Calculations on Y8As3I8 in No. 166 with r²SCAN+rVV10 yield a density of 5.23 g/cm3, an energy above the convex hull of competing phases of 34 meV/atom, an E_coh of 4.49 eV per atom and a density of states at the Fermi energy of 0.28 per eV per atom.

With PBE, we obtain for Cd4Zn3S7 in No. 44 a density of 4.411 g/cm3, an average nearest-neighbour interatomic distance of 2.441 Å, an a-axis lattice constant of 4.029 Å, a cell length b of 28.61 Å, a unit-cell parameter c of 5.685 Å and a mean bond length between the S site and its 4 nearest neighbours of 2.481 Å.

With r²SCAN+rVV10, we obtain for AlGeTe in No. 166 a density of 4.47 g/cm3, an energy above the convex hull of competing phases of -36 meV/atom and an E_coh of 3.77 eV per atom.

Calculations on Pd2IrTe4 in No. 10 with r²SCAN+rVV10 yield a density of 9.44 g/cm3, an energy above the convex hull of competing phases of 60 meV/atom, an E_coh of 4.09 eV per atom and a density of states at the Fermi energy of 0.46 per eV per atom.

Calculations on LiMnH2F6 in No. 1 with r²SCAN+rVV10 yield a density of 2.90 g/cm3, an energy above the convex hull of competing phases of 63 meV/atom and an E_coh of 3.93 eV per atom.

With r2SCAN, we obtain for Ba2LaTe2I3 in No. 55 a density of 5.20 g/cm3, an energy above the convex hull of competing phases of 87 meV/atom and an E_coh of 3.98 eV per atom.

With vdW-DF3-opt2, we obtain for BiICl2 in P21/m a density of 5.81 g/cm3 and an energy above the convex hull of competing phases of 22 meV/atom.

With r2SCAN, we obtain for Rb2OsNbO6 in No. 187 a density of 6.35 g/cm3 and an E_coh of 5.33 eV per atom.

With PBEsol, we obtain for AuCu3-type YIn3 in Pm-3m (-4.5% biaxial strain in the (001) plane) a density of 7.979 g/cm3, an average nearest-neighbour interatomic distance of 3.083 Å, a d_min(In–first shell) of 3.083 Å, a maximum first-shell bond length around indium of 3.222 Å and an ε⊥ (normal to the (001) plane) of 3.919 %.

Calculations on Ti2MnSi2 in C2/m with r2SCAN yield a density of 4.78 g/cm3, an energy above the convex hull of competing phases of 90 meV/atom, an E_coh of 5.02 eV per atom and a density of states at the Fermi energy of 0.55 per eV per atom.

With r2SCAN, we obtain for YNiIn in P-62m a density of 7.26 g/cm3, an E_coh of 4.27 eV per atom and a density of states at the Fermi energy of 0.88 per eV per atom.

Calculations on K2Co(SeO4)2·2H2O in No. 2 with r²SCAN+U yield a density of 3.21 g/cm3 and an energy above the convex hull of competing phases of -26 meV/atom.